LaSc5Ag4 (space group P4/mmm) by DFT-r2SCAN => hyperbolic bandwidth 0.00 eV, interband ε2 averaged over 800–2500 nm 28
La6As2P3Te (space group C2/m) by r2SCAN+rVV10 => hyperbolic bandwidth 0.00 eV, interband ε2 averaged over 800–2500 nm 1.1
AgAl4 (space group I4/m) by DFT-r2SCAN => hyperbolic bandwidth 0.00 eV, interband ε2 averaged over 800–2500 nm 58
La3Rh2In3 (space group C2/m) by DFT-r2SCAN => hyperbolic bandwidth 0.00 eV, interband ε2 averaged over 800–2500 nm 36
Sc4Rh2CuZn (space group R-3m) by DFT-r2SCAN => hyperbolic bandwidth 0.00 eV, interband ε2 averaged over 800–2500 nm 25
YNi3Rh2 (space group Cmmm) by DFT-r2SCAN => hyperbolic bandwidth 0.00 eV, interband ε2 averaged over 800–2500 nm 58
NH4Te2·NH3 (space group P1) by r2SCAN+rVV10 => hyperbolic bandwidth 1.21 eV, interband ε2 averaged over 800–2500 nm 0.36
VRu2Rh8 (space group C2/m) by DFT-r2SCAN => hyperbolic bandwidth 0.00 eV, interband ε2 averaged over 800–2500 nm 125
ZrPd2Zn3 (space group P6/mmm) by DFT-r2SCAN => hyperbolic bandwidth 0.00 eV, interband ε2 averaged over 800–2500 nm 33
NiPd3Zn12 (space group P4/mmm) by DFT-r2SCAN => hyperbolic bandwidth 0.00 eV, interband ε2 averaged over 800–2500 nm 12
Nb4Pt (space group C2/m) by DFT-r2SCAN => hyperbolic bandwidth 0.00 eV, interband ε2 averaged over 800–2500 nm 72
LaAg3Ga2 (space group Cmmm) by DFT-r2SCAN => hyperbolic bandwidth 0.00 eV, interband ε2 averaged over 800–2500 nm 29
Mg2Pd3Al5 (space group Cmc2_1) by DFT-r2SCAN => hyperbolic bandwidth 0.00 eV, interband ε2 averaged over 800–2500 nm 52
Rh3CuGa4 (space group I4/mmm) by DFT-r2SCAN => hyperbolic bandwidth 0.00 eV, interband ε2 averaged over 800–2500 nm 39
La6Au5In (space group Immm) by DFT-r2SCAN => hyperbolic bandwidth 0.00 eV, interband ε2 averaged over 800–2500 nm 34
ScCu2Ga2 (space group P4/nmm) by DFT-r2SCAN => hyperbolic bandwidth 0.00 eV, interband ε2 averaged over 800–2500 nm 30
PdPtAuAl (space group P4mm) by DFT-r2SCAN => hyperbolic bandwidth 0.00 eV, interband ε2 averaged over 800–2500 nm 25
MnNiPtAl (space group I-4m2) by DFT-r2SCAN => hyperbolic bandwidth 0.00 eV, interband ε2 averaged over 800–2500 nm 16
La5RhAu2 (space group Pbam) by DFT-r2SCAN => hyperbolic bandwidth 0.00 eV, interband ε2 averaged over 800–2500 nm 47